Simulation summary

r2SCAN+rVV10 predicts that CdIn4Sb4Se [R3m] has a density of 5.64 g/cm³, an energy above competing phases of 18 meV/atom and a cohesive energy of 2.87 eV/atom. r2SCAN gives La2PS [R-3m] a density of 5.29 g/cm³, an energy above competing phases of -4 meV/atom, a cohesive energy of 5.74 eV/atom and a states at Fermi level of 0.37 per eV per atom. r2SCAN+rVV10 predicts that NaTeO3 [P2_1/c] has a density of 5.43 g/cm³, an energy above competing phases of 79 meV/atom and a cohesive energy of 3.83 eV/atom. a learned potential predicts that amorphous germanium-silicon-antimony-tellurium-selenium (24 at.% Ge, 14 at.% Si, 17 at.% Sb, 22.5 at.% Te and 22.5 at.% Se) has a density of 4.730 g/cm³, a number density of 32.173 atoms/nm³ and a mean coordination of 3.043. r2SCAN predicts that RuNb3 intermetallic [P2_1/m] has a density of 9.367 g/cm³, a mean distance to the nearest neighbour of 2.721 Å, a lattice constant a of 6.452 Å, a lattice constant b of 3.234 Å, a lattice constant c of 6.453 Å and a β of the conventional cell of 90.09 °. r2SCAN+rVV10 predicts that amorphous Ge5Te62Se33 (remark: a learned potential made the glass) has a density of 5.30 g/cm³. r2SCAN predicts that Ag2MgSnSe2Te2 [C2] has a density of 5.281 g/cm³, a mean distance to the nearest neighbour of 2.649 Å, a lattice constant a of 14.09 Å, a lattice constant b of 6.192 Å, a lattice constant c of 6.164 Å and a β of the conventional cell of 115.5 °. r2SCAN+rVV10 predicts that ordered BeTe0.8S0.2 [I-4] has a density of 4.74 g/cm³, an energy above competing phases of 39 meV/atom and a cohesive energy of 3.83 eV/atom. r2SCAN+rVV10 gives the bismuth copper telluride BiCuTe [C2/m] a density of 7.66 g/cm³, an energy above competing phases of 171 meV/atom, a cohesive energy of 3.04 eV/atom and a states at Fermi level of 0.09 per eV per atom. r2SCAN gives Mo16Ni31Ru intermetallic [Fmm2] a density of 9.88 g/cm³, an energy above competing phases of 12 meV/atom, a cohesive energy of 5.05 eV/atom and a states at Fermi level of 0.69 per eV per atom. r2SCAN+rVV10 gives amorphous Si51B31Al18 oxide (remark: a learned potential made the glass) a density of 2.16 g/cm³. r2SCAN predicts that Bi6SeO12 [R-3] has a density of 8.81 g/cm³, an energy above competing phases of 103 meV/atom and a cohesive energy of 3.77 eV/atom. r2SCAN predicts that the manganese iron gallium nitride MnFe5Ga2N8 [P-42m] has a density of 5.47 g/cm³, a cohesive energy of 4.68 eV/atom and a states at Fermi level of 0.206 per eV per atom. r2SCAN predicts that amorphous Fe51Ge49 (remark: a learned potential made the glass; some cells are partly ordered) has a density of 7.40 g/cm³. r2SCAN gives the yttrium beryllium zirconium oxide Y2Be2ZrO7 [P-42_1m] a density of 4.69 g/cm³, an energy above competing phases of 139 meV/atom and a cohesive energy of 6.87 eV/atom. r2SCAN gives In7GeIrO8 [F-43m] a density of 7.57 g/cm³, an energy above competing phases of -25 meV/atom and a cohesive energy of 4.50 eV/atom.